First-principles data

sodium manganese indium chloride (Na3MnIn3Cl8) in No. 166; r2SCAN+U+rVV10; ΔE_hull 51 meV/atom; crystal density 3.10 g/cm3
Ca5Al2Si3O14 in No. 15; r²SCAN; ΔE_hull 57 meV/atom; cohesive energy 6.24 eV/atom; crystal density 3.74 g/cm3
CaCuNiF6 in P42nm; r2SCAN+U; ΔE_hull 79 meV/atom; crystal density 4.06 g/cm3
lanthanum copper fluoride (LaCuF5) in No. 15; r²SCAN; ΔE_hull 106 meV/atom; cohesive energy 5.00 eV/atom; crystal density 4.37 g/cm3
C10H22N2O4Zn in No. 15; r2SCAN+rVV10; ΔE_hull 107 meV/atom; cohesive energy 4.26 eV/atom; crystal density 1.58 g/cm3
francium indium bromide (Fr3In2Br9) in No. 167; r2SCAN+rVV10; ΔE_hull 0.0 meV/atom; crystal density 5.43 g/cm3; formation energy E_f calculated with spin–orbit coupling (SOC) -1.507 eV/atom
lanthanum orthotellurate in No. 150; r²SCAN; ΔE_hull 29 meV/atom; cohesive energy 5.73 eV/atom; crystal density 5.95 g/cm3; formation energy E_f calculated with spin–orbit coupling (SOC) -2.705 eV/atom
calcium zirconium selenide in No. 62; r2SCAN+rVV10; ΔE_hull 65 meV/atom; cohesive energy 5.07 eV/atom; crystal density 4.97 g/cm3
C12H22CoN4O6 in No. 2; r2SCAN+rVV10; ΔE_hull 132 meV/atom; cohesive energy 4.53 eV/atom; crystal density 1.67 g/cm3
potassium magnesium chromium fluoride (KMgCrF6) in No. 163; r2SCAN+U; ΔE_hull 8 meV/atom; crystal density 2.83 g/cm3
HgCrO4 in P21/c; r²SCAN; ΔE_hull 0.0 meV/atom; cohesive energy 3.88 eV/atom; crystal density 6.07 g/cm3; formation energy E_f calculated with spin–orbit coupling (SOC) -1.320 eV/atom; vs experimental value: density 6.14 g/cm³
Ag3SF in P21/c; r²SCAN; ΔE_hull 7 meV/atom; cohesive energy 3.04 eV/atom; crystal density 7.19 g/cm3